* Ca$_2$NiAu$_3$Al$_4$ (#115): DFT (r2SCAN) modulus of rigidity (G) 25.1 GPa, Young modulus 68.9 GPa, transverse contraction ratio 0.37, mass per unit volume 7.23 g/cc, bulk modulus 89.1 GPa
* Y$_2$Mn$_3$Ga (#166): DFT (r2SCAN) average volume per atom 19.9 Å³ per atom
* Cs$_3$Mn$_2$Cl$_7$ (#139): r²SCAN+U+rVV10 E$_f$ -2.03 eV per atom
* Hf$_3$O$_3$N$_2$ (#8), manganese substituting for hafnium, 2a position with (x, y, z) = (0.05, 0, 0.68): r²SCAN with HSE06 band edges PL band width W(300 K) for hole capture by the -2 state 0.61 eV
* Al$_8$As$_7$P (#216): hybrid DFT (HSE06) E$_{form}$ of the lowest-energy stoichiometric antisite pair 4.48 eV
* Cu$_2$Ti$_3$W(PO$_4$)$_6$ (#1): r²SCAN+U E$_f$ -2.50 eV per atom
* Zr$_8$Ni$_3$Au (#21): DFT (r2SCAN) colour parameter L* 82, CIE a* 1, yellowness (b*) 6, chroma (C*$_{ab}$) 6
* Cs$_2$NaRhH$_6$ (#164): DFT (r2SCAN) modulus of rigidity (G) 7.3 GPa, Young modulus 18.2 GPa, transverse contraction ratio 0.25, mass per unit volume 3.41 g/cc, bulk modulus 11.8 GPa, A$_U$ 3.2
* Ra$_3$NpO$_6$ (#12): DFT (r2SCAN) energy above the convex hull 0.0 meV per atom, cohesive energy per atom 5.66 eV per atom, mass per unit volume 8.59 g/cc, spin-orbit-corrected formation energy per atom -3.106 eV per atom
* BaZrO$_3$ (#140), free holes: HSE06 + SOC Seebeck coefficient (1e+18 cm⁻³ doping, 600 K) 813 μV/K, Seebeck coefficient (1e+19 cm⁻³ doping, 600 K) 615 μV/K, Seebeck coefficient (1e+20 cm⁻³ doping, 600 K) 417 μV/K, Seebeck coefficient (1e+21 cm⁻³ doping, 600 K) 221 μV/K
* Ce$_3$Th$_2$O$_9$ (#8): r²SCAN+U net magnetic moment μ 0.14 μ_B/atom
* Ta2MoN3 (P-62c): OFR2 average volume per atom 11.2 Å³ per atom